First-principles data

We ran r2SCAN with independent particles and HSE06's gap on rhombohedral In$_2$TaNbO$_6$ [R3] and found that its spread of the absorption onset energy E$_{onset}$ between polarisations is 0.08 eV, its ε$_∞$ (IPA) is 4.76, its photovoltaic efficiency limit for an absorber thickness of 500 nm is 4.2 % and its absorption coefficient at 589 nm is 0.00 per μm.
Measurements on SrTiO3 (Pm-3m) find an electronic permittivity of 6.1 (refractive index squared). We ran r2SCAN with independent particles and G0W0's gap on rhombohedral strontium titanate (SrTiO$_3$) [R$\bar{3}$c] (gap: G0W0, wavelength: 193, thickness: 500) and found that its spread of the absorption onset energy E$_{onset}$ between polarisations is 0.00 eV, its absorption coefficient at 193 nm is 108.49 per μm, its photovoltaic efficiency limit for an absorber thickness of 500 nm is 0.0 %, its ε$_∞$ (IPA) is 4.83 and its Abbe value is 21.4.
When tetragonal GdAu$_3$O$_6$ [I4$_1$/a] (gap: HSE06, wavelength: 589, thickness: 500) is calculated with r2SCAN with independent particles and HSE06's gap, the spread of the absorption onset energy E$_{onset}$ between polarisations is 0.01 eV, the absorption coefficient at 589 nm is 0.00 per μm, the photovoltaic efficiency limit for an absorber thickness of 500 nm is 2.3 %, the ε$_∞$ (IPA) is 5.86 and the Abbe value is 15.3.